Computed values

Task: estimate the r²SCAN result for crystalline V3W on amorphous ZrO2 with 2 O/nm² between them (remark: a learned potential made the glass).
Answer: work function of the metal surface exposed by separating the interface 4.779 eV and work of separation W_sep without relaxation 3.562 J m⁻²

Q: What does r²SCAN give for a NbRh gate on amorphous HfO2 (remark: a learned potential made the glass)?
A: The work function of the metal surface exposed by separating the interface is 4.05 eV and the work of separation W_sep without relaxation is 2.71 J m⁻².

Q: What does r²SCAN give for a crystalline TaN gate on amorphous ZrO2 (remark: a learned potential made the glass)?
A: The work function of the metal surface exposed by separating the interface is 4.876 eV and the work of separation W_sep without relaxation is 1.493 J m⁻².

Task: estimate the r²SCAN result for a Cr3Mo gate on amorphous HfO2 (remark: a learned potential made the glass).
Answer: work function of the metal surface exposed by separating the interface 3.982 eV and work of separation W_sep without relaxation 2.851 J m⁻²

Task: estimate the r²SCAN result for crystalline NbWC2 on amorphous HfO2 with 7 O/nm² between them (remark: a learned potential made the glass).
Answer: work function of the metal surface exposed by separating the interface 5.450 eV

Task: estimate the r²SCAN result for a largely disordered Lu3Nb gate on amorphous ZrO2 (remark: a learned potential made the glass).
Answer: work function of the metal surface exposed by separating the interface 3.152 eV and work of separation W_sep without relaxation 5.255 J m⁻²

Task: estimate the r²SCAN result for a crystalline TaYN2 gate on amorphous ZrO2, with 2 interfacial O atoms per nm² (remark: a learned potential made the glass).
Answer: work function of the metal surface exposed by separating the interface 4.221 eV and work of separation W_sep without relaxation 4.342 J m⁻²

Q: What does r²SCAN give for a crystalline TaTiN2 gate on amorphous ZrO2, with 2 interfacial O atoms per nm² (remark: a learned potential made the glass)?
A: The work function of the metal surface exposed by separating the interface is 4.565 eV and the work of separation W_sep without relaxation is 3.558 J m⁻².